Computed values

Within r2SCAN meta-GGA, Ir2Pt6BeSi3 (Cmmm) is found to have a frequency increase Δω of the highest Raman mode on a linear contraction of 1% of 12.7 1/cm.